r2SCAN+rVV10 run on AuGaCl5 (C2/c) finished: Au 5d partial density of states at the Fermi level per eV per Au atom = 0.16, Ga 4s partial density of states at the Fermi level per eV per Ga atom = 0.00, Ga 4p partial density of states at the Fermi level per eV per Ga atom = 0.002, Cl 3p partial density of states at the Fermi level per eV per Cl atom = 0.044
r²SCAN run on crystalline VN in contact with amorphous HfSiO4 (remark: a learned potential made the glass; this method failed its lab check) finished: effective work function of the metal on the dielectric = 4.267 eV
r²SCAN run on La2ScPt4Al3 (P-4m2) finished: imaginary dielectric function ε2 (interband only) at 3 eV = 8.8, imaginary dielectric function ε2 (interband only) at 5 eV = 8.1
HSE run on YMgLa2 (Fm-3m) finished: cell volume per atom = 33.7 Å³ per atom
r²SCAN run on Ni6GaSi (P4/mmm) finished: cell volume per atom = 10.7 Å³ per atom
r2SCAN+rVV10 run on BaAgSn2S4 (Cmcm) finished: DOS at EF = 0.36 per eV per atom
r²SCAN run on NdFe4P12 (Im-3) finished: Vzz(Nd) = 0.00 ×10²¹ V/m², Vzz(Fe) = 2.89 ×10²¹ V/m², Fe-site field-gradient asymmetry parameter = 0.00, Vzz(P) = -5.47 ×10²¹ V/m², P-site field-gradient asymmetry parameter = 0.70
r2SCAN+D3(BJ) run on Sr3AsBr3 (Pm-3m) finished: min. optical phonon freq. at Γ (imag. as negative) = 33.37 cm-1, direction-averaged optical dielectric constant = 4.274, direction-averaged n(0) = 2.067, optical birefringence (extraordinary minus ordinary) = 0.000
r2SCAN+rVV10 run on Cu2CdGeTe3S (Cm) finished: elastic constant C11 = 96.4 GPa, elastic constant C12 = 31.4 GPa, elastic constant C13 = 50.3 GPa, elastic constant C22 = 100 GPa, elastic constant C23 = 48.8 GPa, elastic constant C33 = 76.3 GPa
r²SCAN run on La2Pd3GaSn4 (P-4m2) finished: formation energy per atom = -0.79 eV/atom
HSE run on terbium bromide (TbBr3) (P63/mmc) (remark: 4f levels left out) finished: calculated lowest direct bandgap = 3.64 eV
HSE run on Ba2CrO4 (P21/c) finished: calculated VBM–CBM gap = 3.42 eV